Within PBEsol, Sn3Cd4SeTe6 (C2/m) is found to have a cell volume V (28 atoms) of 782.1 Å³.

Within r²SCAN, sphalerite zinc telluride is found to have a cell volume of 228.5 Å³ and a number of atoms in the cell of 8.

hexagonal Cr₂In₂C (P6₃/mmc) was studied in PBEsol, where its unit cell volume equals 143.8 Å³ and its number of formula units Z equals 2.

orthorhombic ScW₂Re₂B₅ (Cmcm) was studied in r²SCAN, where its conventional cell volume (Z = 4) equals 416.4 Å³.

ScTi2N (R-3m) was studied in r²SCAN, where its unit-cell volume (hexagonal axes) equals 180.4 Å³ and its number of atoms in the cell equals 12.

Within optB86b-vdW, triclinic SbCl₅·H₂O (P1) is found to have a unit cell volume (Z = 1) of 201.7 Å³ and a volume per atom of 22.41 Å³.

Within SevenNet-l3i5 (machine-learned potential), orthorhombic TiCu₅ (Cmmm) is found to have a cell volume V (12 atoms) of 151.2 Å³ and a volume per atom of 12.60 Å³.

cubic scandium fluoride was studied in PBEsol, where its volume of the conventional unit cell equals 64.82 Å³, its number of atoms in the cell equals 4 and its volume per atom equals 16.21 Å³.

Within AM05, HfGeO4 (P-4m2) is found to have a cell volume V of 63.25 Å³ and a number of atoms in the cell of 6.

Within MACE-MPA-0 (machine-learned potential), orthorhombic Ti₂VSi₂Ge (Cmmm) is found to have a conventional cell volume (12 atoms) of 174.7 Å³ and a volume per atom of 14.56 Å³.

Within PET-OMAD-S (machine-learned potential), hcp Re (P63/mmc) is found to have a volume of the conventional unit cell (2 atoms) of 29.12 Å³.

Au2GeO3 (Cc) was studied in PBEsol, where its volume of the unit cell (24 atoms) equals 360.6 Å³.